Simulation summary

Ca3Al2O6 in P21, No. 4; r2SCAN; G 41 GPa; E 105 GPa; vs observed: Ca3Al2O6 (Pa-3): Young's modulus 145 GPa
BiZn2O2(PO4) in Pnma; r2SCAN; G 42.4 GPa; E 113 GPa; Poisson's ratio 0.33; calculated density 6.31 g/cm^3; bulk modulus of elasticity 108 GPa; A^U 1.4
Ni3TeO6 in R3, No. 146; r2SCAN+U; G 86 GPa; E 224 GPa
ordered Mg0.5Cd0.5Te in Amm2, No. 38; r2SCAN+rVV10; G 10.0 GPa; E 26.2 GPa; Poisson's ratio 0.31; calculated density 4.79 g/cm^3; bulk modulus of elasticity 22.6 GPa; A^U 0.90
Hf2ZrCo2Pd2As4 in Pm, No. 6; r2SCAN; G 61.9 GPa; E 162 GPa; Poisson's ratio 0.31; calculated density 9.66 g/cm^3; bulk modulus of elasticity 142 GPa; A^U 0.13
Sc3CoPt2 in Cmmm, No. 65; r2SCAN; G 57.2 GPa; E 150 GPa; Poisson's ratio 0.31; calculated density 9.45 g/cm^3; bulk modulus of elasticity 134 GPa; A^U 0.09
V3SiC in Cmcm, No. 63; r2SCAN; G 125 GPa; E 318 GPa
Cu(AsF6)2 in P-1, No. 2; r2SCAN+rVV10; G 16.8 GPa; E 42.2 GPa; Poisson's ratio 0.25; calculated density 4.17 g/cm^3; bulk modulus of elasticity 26.8 GPa; A^U 0.99